RuCuAl2 (Cmme) was studied in PBEsol, where its volume of the conventional unit cell (16 atoms) equals 209.9 Å³.
Within r²SCAN, Zn2SnSiN4 (I-4) is found to have a unit cell volume (16 atoms) of 188.2 Å³.
C14 ZrMn2 (P63/mmc) was studied in PBEsol, where its unit cell volume (12 atoms) equals 165.5 Å³.
SrMgPdSnGe (C2221) was studied in r²SCAN+rVV10, where its volume of the unit cell equals 453.8 Å³ and its number of formula units Z equals 4.
FeMn5Pt4 (Amm2) was studied in PBEsol (remark: doubtful), where its unit cell volume equals 267.6 Å³ and its number of formula units Z equals 2.
Ca2MnGe2O7 (P-421m) was studied in HSE06, where its unit-cell volume (Z = 2) equals 341.5 Å³.
Within r²SCAN, In4NP2Sb (P-4m2) is found to have a cell volume (Z = 1) of 197.9 Å³.
Within SevenNet-0 (machine-learned potential), SrCd (Pm-3m) is found to have a unit cell volume (Z = 1) of 68.05 Å³.
Within r²SCAN+D3(BJ), BiInO3 (bismuth indate) (R3c) is found to have a cell volume V (hexagonal axes) of 428.3 Å³, a number of atoms in the cell of 30 and a volume per atom of 14.28 Å³.
In3AlAs4 (R3m) was studied in PET-OMAD-S+D3(BJ) (machine-learned potential), where its cell volume (hexagonal axes) equals 624.7 Å³, its number of atoms in the cell equals 24 and its volume per atom equals 26.03 Å³.
Within PBEsol, WO2 (tungsten(IV) oxide) (Pnma) is found to have a cell volume of 143.4 Å³, a number of formula units Z of 4 and a volume per atom of 11.95 Å³.
Cs4RbLi4Te4 (I4/mmm) was studied in r²SCAN+rVV10, where its cell volume (Z = 2) equals 999.7 Å³.